DFT results

Compound; Space group; Functional; Remark; Total magnetic moment per formula unit [μB]
yttrium iron bromide (Y₂Fe₂Br); P6₃/mmc; r²SCAN; the magnetic order is undecided; 0.00